* HfPd2Au4 (space group C2/m): r2SCAN unit cell volume (14 atoms) 254.4 Å³, volume per atom 18.17 Å³
* MgZnTe2 (space group P3m1): MACE-MPA-0 (machine-learned potential) unit cell volume 387.5 Å³, number of formula units Z 3, volume per atom 32.29 Å³
* orthorhombic antiperovskite Ca3GeO (space group Pnma): r2SCAN unit cell volume (Z = 4) 417.4 Å³
* VNb5N3 (space group Cm): vdW-DF3-opt2 unit cell volume (Z = 2) 232.2 Å³
* cubic CaSiO3 perovskite (space group Pm-3m): BLYP unit cell volume (5 atoms) 48.20 Å³
* K2TeI6 (space group Fm-3m): PBEsol unit cell volume 1504 Å³, number of formula units Z 4
* Au3Ga2B (space group Pmm2): r2SCAN unit cell volume 98.02 Å³, number of formula units Z 1
* BaMgS2 (space group Pmmn): r2SCAN unit cell volume (Z = 2) 203.5 Å³
* Ca2H3Br (space group P-3m1): r2SCAN unit cell volume 90.00 Å³, number of formula units Z 1
* delafossite CuInO2 (space group R-3m): r²SCAN+rVV10 unit cell volume (hexagonal axes, Z = 3) 162.4 Å³, volume per atom 13.53 Å³
* Si2S (space group P21/m): r²SCAN+rVV10 unit cell volume (Z = 2) 126.8 Å³
* ordered Cd0.625Mg0.375S0.875Te0.125 (space group Cm): PBEsol unit cell volume 799.0 Å³, number of atoms in the cell 32
* CaTiF6 (space group Fm-3m): HSE06 unit cell volume 564.0 Å³, number of formula units Z 4, volume per atom 17.63 Å³
* Cs2AuBr (space group P4/mmm): r²SCAN+rVV10 unit cell volume 151.8 Å³, number of formula units Z 1, volume per atom 37.94 Å³
* Cs2CrI4 (space group P21/m): PBE unit cell volume 730.1 Å³, number of atoms in the cell 14, volume per atom 52.15 Å³
* antifluorite Mg2Ge: HSE06 unit cell volume (Z = 4) 259.6 Å³
* BaSrAu3 (space group Amm2): SOGGA unit cell volume (20 atoms) 549.3 Å³
* C10H6O6 (space group C2/c): rVV10 (remark: doubtful: two programs disagree under rVV10) unit cell volume (Z = 4) 869.0 Å³
* Cd2HgZnTe4 (space group Amm2): PET-OMAD-S+D3(BJ) (machine-learned potential) unit cell volume 503.8 Å³, number of formula units Z 2
* Nb7C6Sb2 (space group P-3m1): r2SCAN unit cell volume (Z = 1) 213.3 Å³
* Zr3O (space group R-3): r2SCAN unit cell volume (hexagonal axes, 24 atoms) 432.7 Å³
* DyNi2Al3 (space group P6/mmm): PBE unit cell volume 285.7 Å³, number of atoms in the cell 18
* Si (space group Cmcm): r²SCAN+rVV10 unit cell volume (4 atoms) 63.37 Å³
* WIr2 (space group C2/m): r²SCAN+rVV10 unit cell volume (Z = 4) 174.6 Å³, volume per atom 14.55 Å³